Simulation summary

Compound & Space group & Theory & Bulk modulus B0 [GPa] \\
\hline
GaNiTe & R-3m & r2SCAN+rVV10 & 54 \\
ordered CaIn0.8Ga0.2 & P4/mmm & r2SCAN & 38 \\
SnCa4S5 & C2/m & r2SCAN & 61 \\
Ni3Co & Pmm2 & r2SCAN & 223 \\
La4BiTe7 & P-4m2 & r2SCAN+rVV10 & 58 \\
Ga2Rh3Na & P6/mmm & r2SCAN & 128 \\
Rb2Cu(H2P2O7)2·2H2O & P-1 & r2SCAN & 19 \\
SnCuCo2 & I4/mmm & r2SCAN & 122 \\